With r2SCAN meta-GGA, we obtain for the PdRbF6 (11-20) surface in R-3m (3.9 Å thick film) a mean distance to the nearest neighbour of 2.002 Å, a distance between the film's outermost nuclei of 2.608 Å and a shortest distance between two atoms of 1.873 Å.
With r2SCAN meta-GGA, we obtain for the (001) surface of AgCu4 in C2/m (4.1 Å film) a mean distance to the nearest neighbour of 2.487 Å, a distance between the film's outermost nuclei of 3.022 Å and a shortest distance between two atoms of 2.467 Å.
With r2SCAN meta-GGA, we obtain for the InNb4B2P (11-20) surface in P-6m2 (4.9 Å thick film) a mean distance to the nearest neighbour of 2.316 Å, a distance between the film's outermost nuclei of 3.694 Å and a shortest distance between two atoms of 2.134 Å.
Calculations on Ga2MoVTa2 in P-4m2 (at the lattice parameters of Hf2VMoGa2) with r2SCAN meta-GGA yield a mean distance to the nearest neighbour of 2.674 Å and a mean distance from the Ta site to its 5 nearest neighbours of 2.734 Å.
Calculations on an isolated sheet of TiHfS2Se2 in C2/m (4-layer slab) with HSE06+D3 yield a mean distance to the nearest neighbour of 2.487 Å, a height between the outermost atoms of 21.57 Å and a mean spacing of the layers of 6.148 Å.
With r2SCAN meta-GGA, we obtain for Hf3NbC4 in P4/mmm (on the lattice of Hf3ZrC4) a mean distance to the nearest neighbour of 2.302 Å and a mean distance from the Nb site to its 6 nearest neighbours of 2.312 Å.
With DFT (PBEsol), we obtain for the (110) surface of M-type GdTaO4 in C2/c (4.8 Å film) a mean distance to the nearest neighbour of 1.963 Å, a distance between the film's outermost nuclei of 3.691 Å and a shortest distance between two atoms of 1.858 Å.
With r2SCAN meta-GGA, we obtain for MoNbZr2C3 in R3m (at the lattice parameters of Ta2NbMoC3) a mean distance to the nearest neighbour of 2.180 Å and a mean distance from the Zr site to its first shell of neighbours of 2.248 Å.
Calculations on Fe2Hf in Fd-3m (↑↑↓↓) with DFT (PBEsol) yield a mean distance to the nearest neighbour of 2.570 Å.
Calculations on PbGe in P3m1 (at the lattice parameters of SnGe) with DFT (PBEsol) yield a mean distance to the nearest neighbour of 2.585 Å and a mean distance from the Pb site to its 4 nearest neighbours of 2.678 Å.
With HSE06 hybrid DFT, we obtain for P2OSeS in P1 (at the lattice parameters of As2OSeS) a mean distance to the nearest neighbour of 1.963 Å and a mean distance from the P site to its first shell of neighbours of 1.996 Å.
With HSE06 hybrid DFT, we obtain for TlAsSe2 in R3m (at the lattice parameters of TlAsTe2) a mean distance to the nearest neighbour of 2.860 Å and a mean distance from the Se site to its 3 nearest neighbours of 2.806 Å.